Computed values

| compound | functional | remark | Cahill–Pohl κ_min at room temperature [W/(m·K)] | high-temperature limit of the Cahill-Pohl minimum thermal conductivity [W/(m·K)] | longitudinal sound speed c_L [km/s] | transverse sound velocity v_t [km/s] |
|---|---|---|---|---|---|---|
| melt-quenched amorphous Ga–Se–S (8 at.% Ga, 62 at.% Se and 30 at.% S) | r2SCAN+rVV10 | a learned potential made the glass; its conductivities tend to be high | 0.27 | 0.27 | 2.22 | 1.20 |
| melt-quenched amorphous HfZrAlOx (Hf:Zr:Al = 41:32:27) | r2SCAN+rVV10 | a learned potential made the glass | 1.1 | 1.2 | 5.51 | 2.90 |
| amorphous Ge22Te46Se32 | r2SCAN+rVV10 | a learned potential made the glass; its conductivities tend to be high | 0.24 | 0.25 | 2.19 | 1.20 |
| amorphous Si61Al39 oxide | r2SCAN+rVV10 | a learned potential made the glass | 1.1 | 1.3 | 6.26 | 3.61 |
| melt-quenched amorphous Hf-La-O-N (cation ratio Hf:La = 70:30, N/(N+O) = 0.31) | r2SCAN+rVV10 | a learned potential made the glass | 0.79 | 0.86 | 4.49 | 2.33 |
| amorphous As15Ge6S79 | r2SCAN+rVV10 | a learned potential made the glass; its conductivities tend to be high | 0.32 | 0.32 | 2.53 | 1.37 |
| melt-quenched amorphous AlHfSrOx (Al:Hf:Sr = 55:40:5) | r2SCAN+rVV10 | a learned potential made the glass | 1.1 | 1.2 | 5.65 | 2.99 |
| melt-quenched amorphous aluminum lanthanum oxide (Al0.66La0.34O1.5) | r2SCAN+rVV10 | a learned potential made the glass | 1.0 | 1.2 | 5.81 | 3.06 |
| melt-quenched amorphous Si0.421N0.579:H (5 at.% H, mass density 2.577 g cm⁻³) | r2SCAN+rVV10 | a learned potential made the glass; the glass is under strong stress | 1.5 | 2.2 | 9.49 | 5.78 |
| amorphous Al89La11 oxide | r2SCAN+rVV10 | a learned potential made the glass | 1.3 | 1.6 | 7.12 | 3.87 |
| amorphous Zn62Ga38 oxide | r2SCAN+rVV10 | a learned potential made the glass | 0.96 | 1.1 | 5.13 | 2.56 |
| melt-quenched amorphous ZnSnMgOx (Zn:Sn:Mg = 58:31:11) | r2SCAN+rVV10 | a learned potential made the glass | 0.98 | 1.1 | 5.36 | 2.64 |
| melt-quenched amorphous SiAlTiOx (Si:Al:Ti = 64:27:9) | r2SCAN+rVV10 | a learned potential made the glass | 1.0 | 1.2 | 5.74 | 3.34 |
| melt-quenched amorphous Si-Al-Ca-O-N (cation ratio Si:Al:Ca = 68:26:6, N/(N+O) = 0.45) | r2SCAN+rVV10 | a learned potential made the glass | 1.4 | 1.9 | 8.17 | 4.62 |
| melt-quenched amorphous Hf-La-O-N (cation ratio Hf:La = 60:40, N/(N+O) = 0.46) | r2SCAN+rVV10 | a learned potential made the glass | 0.73 | 0.79 | 4.33 | 2.21 |
| melt-quenched amorphous Si0.472N0.528:H (6.2 at.% H, mass density 2.8 g cm⁻³) | r2SCAN+rVV10 | a learned potential made the glass | 1.5 | 2.3 | 9.56 | 5.66 |
| melt-quenched amorphous TaPbTiGeOx (Ta:Pb:Ti:Ge = 56:29:8:7) | r2SCAN+rVV10 | a learned potential made the glass | 0.63 | 0.66 | 3.46 | 1.90 |
| amorphous C72B28 at 2.901 g/cm³ | r2SCAN+rVV10 | a learned potential made the glass | 1.9 | 4.9 | 14.2 | 8.53 |
| amorphous La61Hf39 oxide | r2SCAN+rVV10 | a learned potential made the glass | 0.75 | 0.82 | 4.49 | 2.27 |
| melt-quenched amorphous HfTaLaOx (Hf:Ta:La = 75:20:5) | r2SCAN+rVV10 | a learned potential made the glass | 0.87 | 0.95 | 4.50 | 2.40 |
| melt-quenched amorphous HfLaAlOx (Hf:La:Al = 48:29:23) | r2SCAN+rVV10 | a learned potential made the glass | 0.88 | 0.97 | 4.84 | 2.51 |
| melt-quenched amorphous MgZnGaHfOx (Mg:Zn:Ga:Hf = 29:29:23:19) | r2SCAN+rVV10 | a learned potential made the glass | 1.0 | 1.1 | 5.21 | 2.74 |
| melt-quenched amorphous HfSrAlBaOx (Hf:Sr:Al:Ba = 48:22:20:10) | r2SCAN+rVV10 | a learned potential made the glass | 0.77 | 0.84 | 4.40 | 2.29 |
| melt-quenched amorphous InZnGaSnOx (In:Zn:Ga:Sn = 40:40:10:10) | r2SCAN+rVV10 | a learned potential made the glass | 0.94 | 1.1 | 5.14 | 2.57 |